Sr3PbNiO6 (R-3c) | r2SCAN+U shifted to the HSE06 gap | refractive index at 589 nm (across c) 2.11 | refractive index at 589 nm (along c) 2.29
NaMoP2O7 (P2_1/c) | r2SCAN+U shifted to the HSE06 gap | refractive index at 589 nm (at 7° from a) 1.73 | refractive index at 589 nm (along b) 1.76 | refractive index at 589 nm (nearly perpendicular to the ab plane) 1.76
RbCuC2 (P4_2/mmc) | r2SCAN shifted to the HSE06 gap | refractive index at 589 nm (across c) 2.12 | refractive index at 589 nm (along c) 1.70
RbLa2Ti2NbO10 (P4mm) | r2SCAN shifted to the HSE06 gap | refractive index at 589 nm (across c) 2.11 | refractive index at 589 nm (along c) 2.16
PtAuCl4 (P-1) | r2SCAN+rVV10 shifted to the HSE06 gap | refractive index at 589 nm (at 12° from c) 1.14 | refractive index at 589 nm (nearly perpendicular to the bc plane) 1.91 | refractive index at 589 nm (at 7° from b) 2.29
C12H10Cl2N6S2Zn (C2/c) | r2SCAN+rVV10 shifted to the HSE06 gap | refractive index at 589 nm (along b) 1.90 | refractive index at 589 nm (at 26° from a) 1.90 | refractive index at 589 nm (at 38° from c) 2.29
Tl2BeBr4 (P2_1/m) | r2SCAN shifted to the HSE06 gap + spin-orbit coupling | refractive index at 589 nm (along b) 2.16 | refractive index at 589 nm (at 3° from a) 2.18 | refractive index at 589 nm (nearly perpendicular to the ab plane) 2.21
Na2MnS3 (C2/m) | r2SCAN shifted to the HSE06 gap | refractive index at 589 nm (along b) 3.18 | refractive index at 589 nm (nearly perpendicular to the bc plane) 2.72 | refractive index at 589 nm (at 9° from c) 2.83
AgAuC4S4O12F12 (C2/c) | r2SCAN+rVV10 shifted to the HSE06 gap | refractive index at 589 nm (at 19° from c) 1.57 | refractive index at 589 nm (at 31° from a) 1.71 | refractive index at 589 nm (along b) 1.72
BiZrSbO6 (P-31c) | r2SCAN shifted to the HSE06 gap | refractive index at 589 nm (across c) 2.21 | refractive index at 589 nm (along c) 2.15
Cs2(HTe)(SeH) (Pm) | r2SCAN+rVV10 shifted to the HSE06 gap | refractive index at 589 nm (at 45° from a) 1.87 | refractive index at 589 nm (at 27° from c) 1.89 | refractive index at 589 nm (along b) 1.89
KCe2N3 (P63/mmc) | r2SCAN shifted to the HSE06 gap | refractive index at 589 nm (across c) 3.12 | refractive index at 589 nm (along c) 2.67
CsBe2UF8 (R32) | r2SCAN+U shifted to the HSE06 gap | refractive index at 589 nm (across c) 1.48 | refractive index at 589 nm (along c) 1.47
RbAg3GeS4 (P21/m) | r2SCAN+rVV10 shifted to the HSE06 gap | refractive index at 589 nm (at 4° from c) 2.40 | refractive index at 589 nm (along b) 2.45 | refractive index at 589 nm (nearly perpendicular to the bc plane) 2.53
CaNiVO(PO4)2 (Pnma) | r2SCAN+U shifted to the HSE06 gap | refractive index at 589 nm (along a) 1.82 | refractive index at 589 nm (along b) 1.77 | refractive index at 589 nm (along c) 1.86
Na4PoSe (P4/mmm) | r2SCAN+rVV10 shifted to the HSE06 gap | refractive index at 589 nm (across c) 2.28 | refractive index at 589 nm (along c) 2.27